{"formula": "CaMnCoP2", "sg": "I-4m2, No. 119", "xc": "r2SCAN", "(ρλ)_max (worst transport axis) [×10⁻¹⁶ Ω m²]": 26.1, "spin polarization P of the electric current [%]": 82}
{"formula": "K6CoS4", "sg": "P63mc, No. 186", "xc": "r²SCAN+rVV10", "first-neighbor distance r(Co–S) [angstrom]": 2.36, "first-neighbor distance r(K–S) [angstrom]": 3.10}
{"formula": "CsNaNpI6", "sg": "P-31c, No. 163", "xc": "r²SCAN+U", "energy above the ground-state hull [meV/atom]": 43, "density [g/cc]": 3.99}
{"formula": "Ru3TiAl2", "sg": "P-3m1, No. 164", "xc": "LDA", "electronic DOS in a window of about ±0.4 eV centered on the Fermi energy [states/eV per atom]": 0.620, "shear modulus (VRH average) [GPa]": 113.5, "VRH Young's modulus [GPa]": 293.8, "highest Γ-point phonon frequency of the simulation cell [cm^-1]": 356.6, "alloy formation enthalpy from the Pm-3m parent compounds RuAl and RuTi [meV/atom]": -47.48, "polycrystalline Poisson's ratio ν (Hill average)": 0.295}